First-principles data

Tl3Mn2ScTe6 [C2/m]
functional: r²SCAN+rVV10
ρλ along the worst axis: 45.3 ×10⁻¹⁶ Ω m²
current spin polarization: 42 %

Zr5C2N3 [P-6m2, no. 187]
functional: PET-OMat-S (machine-learned potential)
modulus of rigidity (Hill average): 61.76 GPa
VRH Young's modulus: 168.0 GPa
elastic modulus C11: 337.1 GPa
elastic modulus C12: 134.3 GPa
elastic modulus C13: 85.56 GPa
elastic modulus C33: 528.7 GPa

Ca2MnNi3As4 [P-4m2, no. 115]
functional: DFT (r2SCAN)
mean atomic volume: 16.9 Å³ per atom

MgLi2SiSe4 [I-42m, no. 121]
functional: hybrid DFT (HSE06)
calculated energy gap: 3.36 eV

Ba4Rh3C5 [C2/m, no. 12]
functional: DFT (r2SCAN)
plasma frequency: 1.89 eV
rms electron group velocity at E_F: 2.77 ×10⁵ m/s
product of resistivity and mean free path: 41.9 ×10⁻¹⁶ Ω m²
ω_p,min: 0.60 eV
Drude plasma energy (maximum over directions): 2.73 eV
resistivity–mean free path product along the best axis: 20.8 ×10⁻¹⁶ Ω m²

ordered Sc0.75Al0.25N [R-3m, no. 166]
functional: DFT (LDA)
remark: doubtful: it includes the strain energy of another functional's geometry
ΔE vs. P2/m order: -38.23 meV atom⁻¹

MnRh5Cu2 [I4/mmm, no. 139]
functional: DFT (r2SCAN)
logarithmic volume derivative of the magnetic moment: 0.86
modulus of hydrostatic compression: 215 GPa

C10H14N4NiO10 [P-1]
functional: hybrid DFT (HSE06)
calculated energy gap: 4.11 eV

tetragonal Ba2ZrO4(001) on an orthorhombic Sr3P4(010) substrate, fit 2
functional: r²SCAN+rVV10
work per unit area to separate the interface into two free surfaces: 0.555 J/m2
shortest interatomic distance across the interface: 2.45 Å
interface dipole potential step ΔV: -0.870 eV

Ca3Au8Ga3 [C2/m, no. 12]
functional: DFT (r2SCAN)
mean atomic volume: 20.1 Å³ per atom

Nb6AlTe [Pm-3]
functional: DFT (r2SCAN)
real relative permittivity (n² − k²) at 633 nm: 2.1
optical dielectric constant (imaginary part, 633 nm): 27

TiPtGe [P4/nmm, no. 129]
functional: rMS-RPBEl
mean atomic volume: 18.4 Å³ per atom

Fe4ZnGa3Al4 [Imm2]
functional: DFT (LDA)
near-Fermi-level density of states (DOS, window half-width ≈ 0.4 eV): 0.695 states/eV per atom

CaNb2F12 [C2, no. 5], conduction electrons
functional: HSE06 + spin-orbit coupling
remark: The electrons are so heavy that they may hop rather than move in bands, which the calculation assumes
Seebeck coefficient α for a doping density of 1e+18/cm³ at 600 K: -852 uV/K
Seebeck coefficient α for a doping density of 1e+19/cm³ at 600 K: -653 uV/K
Seebeck coefficient α for a doping density of 1e+20/cm³ at 600 K: -455 uV/K
Seebeck coefficient α for a doping density of 1e+21/cm³ at 600 K: -257 uV/K

BaCu3P3 [Pm-3n, no. 223]
functional: DFT (r2SCAN)
unscreened Drude plasma energy: 3.91 eV
position of the lowest plasmon resonance: 2.63 eV
above-plasmon transparency window width: 0.00 eV
localised surface plasmon Q factor (−ε_1/ε_2) for 633 nm light: 1.4
solar absorptance of an opaque sample: 40 %
visible transmittance T_vis at a film thickness of 10 nm: 57 %

CdHg2ZnTe3S [Pm, no. 6]
functional: mBJ
calculated energy gap: 0.45 eV

PdAg2Zn3 [P4/mmm, no. 123]
functional: DFT (r2SCAN)
remark: metallic, and in good metals electrons carry most of the heat
bulk/shear modulus ratio: 4.11
compressional wave velocity: 4.05 km/s
transverse sound velocity: 1.74 km/s
average sound velocity: 1.96 km/s
Debye temperature (Θ_D): 237 K
amorphous limit of the lattice thermal conductivity: 0.69 W/(m·K)

BiAuBr6 [P-1, no. 2]
functional: r²SCAN+rVV10
effective electron mass at 8° to the [1−10] direction: 1.2 m0
effective mass of electrons at an angle of 23° to the normal of the (100) plane: 3.4 m0

Co7NiSi16 [Fm-3m, no. 225]
functional: DFT (r2SCAN)
energy released on reaction with solid Cu: 0.04 eV per Cu atom
weight gain in the first step of copper uptake: 110.4 %

CoCu2Al4 [R-3m, no. 166]
functional: r²SCAN+rVV10
net magnetization: 0.14 μ_B/atom

IrF3 [Fd-3m, no. 227]
functional: DFT (r2SCAN)
fluorine electric field gradient (V_zz): 18.3 ×10²¹ V/m²
electric field gradient asymmetry η at the fluorine nucleus: 0.74

CeMg3 [Fm-3m]
functional: DFT (r2SCAN)
unscreened Drude plasma energy: 3.44 eV
position of the lowest plasmon resonance: 11.04 eV
localised surface plasmon Q factor (−ε_1/ε_2) for 633 nm light: 0.22
solar absorptance of an opaque sample: 43 %
visible transmittance T_vis at a film thickness of 10 nm: 24 %
avg. Im ε_inter for λ from 800 to 2500 nm: 27

Al6PSb5 [Pmm2, no. 25]
functional: hybrid DFT (HSE06)
calculated energy gap: 1.26 eV

Zn(IO3)2 [P21]
functional: DFT (r2SCAN)
11 component of the elastic stiffness tensor in Voigt notation: 96.0 GPa
12 component of the elastic stiffness tensor in Voigt notation: 24.2 GPa
13 component of the elastic stiffness tensor in Voigt notation: 38.3 GPa
22 component of the elastic stiffness tensor in Voigt notation: 28.7 GPa
23 component of the elastic stiffness tensor in Voigt notation: 31.8 GPa
33 component of the elastic stiffness tensor in Voigt notation: 94.6 GPa